DFT results

1. tetragonal SrO3 [P-421m, tetragonal]: PBEsol computed smallest direct gap 2.297 eV
2. monoclinic C2HgN2S2 [P21/c, monoclinic]: evGW@r²SCAN computed smallest direct gap 5.483 eV
3. cubic CdCaSi [F-43m, cubic], at the lattice parameters of CaMgSi: HSE12s computed smallest direct gap 1.254 eV
4. tetragonal TaZrAlO6 [P42nm, tetragonal], (100) slab, 7.0 Å thin film: HSE06 computed smallest direct gap 4.826 eV
5. monoclinic Ag3ScAs2O8 [C2/m, monoclinic], +0.8% (100) biaxial strain: DD-PBE0 computed smallest direct gap 3.311 eV
6. orthorhombic LuTeF [Cmcm, orthorhombic]: r²SCAN+D3(BJ) computed smallest direct gap 2.344 eV
7. ScSbO4 [P21/c]: HSE06 computed smallest direct gap 4.086 eV
8. trigonal GeSi5C6 [P31m, trigonal], at the lattice parameters of SnSi5C6: HISS computed smallest direct gap 3.781 eV
9. trigonal ZnAuLaSb2 [P3m1, trigonal]: HSE06 computed smallest direct gap 0.198 eV, shear modulus (Hill average) 30.28 GPa, Young's modulus (Hill average) 77.25 GPa, elastic constant C11 121.1 GPa, elastic constant C12 40.36 GPa, elastic constant C13 32.97 GPa
10. monoclinic Bi6S2Se2Te5 [C2/m, monoclinic]: HSE06+D3(BJ) computed smallest direct gap 0.999 eV
11. trigonal ZnI2 [P-3m1, trigonal], at the lattice parameters of ZnAt2: HSE06+D3 computed smallest direct gap 3.346 eV; vs experiment: unstrained ZnI2 (I41/acd): band gap 4.75 eV
12. orthorhombic Ti2BiKO6 [Pmm2, orthorhombic]: PBEsol computed smallest direct gap 3.050 eV; vs experiment: K0.5Bi0.5TiO3 (alloy, P4mm): optical gap 3.01 eV (ceramic, direct, UV-visible)